First-principles data

Ca2Cu3As4 (Ibam); r2SCAN meta-GGA; ε_2^inter(0.5 eV): 17; ε_2^inter(0.75 eV): 12; ε_2^inter(1 eV): 9.8; ε_2^inter(1.25 eV): 12; ε_2^inter(1.5 eV): 14; ε_2^inter(2 eV): 15
La3MgPt (C2/m); r2SCAN meta-GGA; ρλ figure of merit along the worst transport axis: 28.3 ×10⁻¹⁶ Ω m²
NdMn2O5 (Pbam); r2SCAN+U; K_0: 170 GPa
MgMnNi4Au2N2 (I4/mmm), -3% biaxial strain in the (100) plane, other dimensions held; r2SCAN meta-GGA (remark: not the ground state); calculated E_gap: 0.00 eV
Ge15Si3Se28S8 (P222); HSEsol; volume per atom: 41.1 Å³ per atom
kesterite Ag2ZnSiSe4(110) surface, a half-occupied layer of AgZn termination above Se; r2SCAN meta-GGA; shift of the outer Zn atoms toward the vacuum, relative to the slab midplane: -1.17 angstrom; shift of the outer Ag atoms toward the vacuum, relative to the slab midplane: -0.80 angstrom
Y3GaS6 (Cmc21), (111) surface, ending in GaS over S, from the bulk band edges; r2SCAN meta-GGA; surface ionisation energy: 5.95 eV
Y4BiTeSe2 (P2/m); r2SCAN+rVV10; elastic constant C46: 26.1 GPa